DFT results

## CrNi2Ru (Pmmn)
r2SCAN results
states at the Fermi level: 1.00 per eV per atom

## K6Co2O7 (P21/c)
r2SCAN+U results
bulk modulus: 39 GPa

## AgCdAlTe3 (Cm), Cd-site In
r2SCAN+rVV10 with HSE06 band edges results
unpaired electrons (charge +1): 0.00
unpaired electrons (charge 0): 1
unpaired electrons (charge -1): 0.00

## BaLa2ZnS5 (I4/mcm), (101) surface plane, terminated by half a layer of S, with S and La beneath, from the bulk band edges
HSE06 results
surface ionization energy: 6.2 eV

## CsYCu2Sb2 (P-3m1)
r2SCAN+rVV10 results
calculated band gap: 0.0 eV

## CuAu5Ga2 (Pbam)
r2SCAN results
interband ε2 (3 eV): 9.2
interband ε2 (5 eV): 5.0

## NdAuGe (P63mc)
r2SCAN results
remark: metallic, and in good metals electrons carry most of the heat
bulk over shear modulus: 2.06
longitudinal sound speed: 3.87 km/s
transverse sound speed: 2.10 km/s
mean sound speed: 2.35 km/s
Debye temperature: 247 K
minimum lattice thermal conductivity: 0.56 W/(m K)

## Zr3Ga2/β-Ga2O3(001) interface
r2SCAN results
interface energy: -1.57 J/m²

## Mg2Pd9Zn (P4/mmm)
r2SCAN results
elastic constant (C11): 177 GPa
elastic constant (C12): 137 GPa
elastic constant (C13): 138 GPa
elastic constant (C33): 179 GPa
elastic constant (C44): 63.3 GPa
elastic constant (C66): 62.7 GPa

## KPt2Se3 (R-3m), temp. 600 K
r2SCAN+rVV10 results
frequency below which heat is carried in 100 nm grains (50%): 34 cm-1
frequency below which heat is carried in 100 nm grains (90%): 124 cm-1

## HgZn4Te5 (R3m), 2 GPa
r2SCAN results
calculated band gap: 1.0 eV

## HCoOCl (P63mc), Co-site Fe, dopant: Fe, 5.56%
r2SCAN results
lattice constant a: 3.361 Å
lattice constant c: 10.27 Å
mean distance from the doped site to its 3 nearest neighbours: 2.108 Å
change in volume per atom: 0.222 %

## ZrPdAuZn (F-43m)
AM05 results
volume: 17 Å³ per atom

## rock-salt MnO (Fm-3m), start: HSE06
spin-polarised G0W0@HSE06 (with PBEsol+U's spin-orbit coupling added) results
band gap by G0W0 from HSE06 with spin-orbit coupling: 3.71 eV
splitting of the conduction edge between the spins by G0W0 from HSE06 with spin-orbit coupling: 0.00 eV
margin from the conduction edge up to the lowest empty d level by G0W0 from HSE06 with spin-orbit coupling: 2.02 eV

## matlockite-type CaIF (P4/nmm)
r2SCAN+rVV10 results
mean electron effective mass: 1.20 electron masses

## SmGdV2O8 (I-4m2), 155Gd Mössbauer resonance
r2SCAN results
isomer shift against a source in SmPd3 (Gd): 0.61 mm/s
quadrupole coupling (Gd): 2.13 mm/s
field gradient Vzz (Gd): 4.83 ×10²¹ V/m²
field gradient's asymmetry (Gd): 0.00

## InAlCl6 (C2), (001) plane strained biaxially by -0.5%
vdW-DF-cx results
volume: 25 Å³ per atom

## MnSeO4·H2O (C2/c)
r2SCAN+U results
bulk modulus: 42 GPa

## Sb3AsS6 (Cmc21)
r2SCAN + SOC results
valence spin splitting: 0.00 meV
conduction spin splitting: 56 meV
conduction spin splitting coefficient α: 0.25 eV Å

## RbWOBr4 (C2/m)
r2SCAN+U+rVV10 shifted to the HSE06 gap results
refractive index at 589 nm (at 29° from c): 2.17
refractive index at 589 nm (at 10° from a): 2.34
refractive index at 589 nm (along b): 3.20

## VNi7 (Fm-3m)
r2SCAN results
remark: doubtful
density of states within about 0.2 eV of the Fermi level: 0.923 states/eV per atom
spin polarisation near the Fermi level: -76.25 %
largest spin moment on one atom: 0.995 μB

## Suzuki-phase Na6MnBr8
r2SCAN+U+rVV10 results
net magnetic moment: 0.0 μB per atom

## LiInSi2O6 (C2/c)
r2SCAN results
rms displacement along one axis at 0 K (Li): 0.087 Å
rms displacement along one axis at 0 K (In): 0.033 Å
rms displacement along one axis at 0 K (Si): 0.040 Å
rms displacement along one axis at 0 K (O): 0.056 Å

## half-Heusler NbIrSn
r2SCAN results
static dielectric constant: 30

## NbGaSi (Cmcm)
r2SCAN results
permittivity at 633 nm (ε1): 17
permittivity at 633 nm (ε2): 19

## Ca3PtAl3 (C2/m)
r2SCAN results
formation energy: -0.6 eV per atom

## Ti4BCl6 (P-421m)
r2SCAN+U results
volume: 21 Å³ per atom

## Mg3Pd7Si4 (C2/m)
r2SCAN results
interband ε2 (3 eV): 11
interband ε2 (5 eV): 6.4

## Ca3ZnO (Pm-3m), (110) surface plane
r2SCAN results
work function: 2.7 eV

## LiCuGa2Se4 (I-42m)
r2SCAN results
energy above hull: 20 meV/atom
cohesive energy: 3.45 eV/atom
density: 4.89 g/cm³

## Ca2Pd4AgAs3 (P-4m2)
r2SCAN results
reflectance (450 nm): 39 %
reflectance (550 nm): 49 %
reflectance (633 nm): 56 %
reflectance (650 nm): 56 %

## RbPO2F2 (Pnma), holes
r2SCAN + SOC results
remark: The holes are so heavy that they may hop rather than move in bands, which the calculation assumes
Seebeck coefficient at 600 K (doping 1e+18 per cm³): 810 μV/K
Seebeck coefficient at 600 K (doping 1e+19 per cm³): 612 μV/K
Seebeck coefficient at 600 K (doping 1e+20 per cm³): 413 μV/K
Seebeck coefficient at 600 K (doping 1e+21 per cm³): 212 μV/K